Computed values

r²SCAN predicts that LaMgIrO₆ (P312) has an electronic density of states N(E_F) with SO coupling of 0.44 per eV per atom and a cohesive energy per atom with spin-orbit coupling (SOC) of 5.23 eV per atom.